DFT results

| Compound | Symmetry | Method | Mean atomic volume [Å³ per atom] |
|---|---|---|---|
| KYCu2O4 | No. 123 | r2SCAN meta-GGA | 13 |
| HgZnSeTe | No. 9 | Stillinger-Weber (force field) | 28 |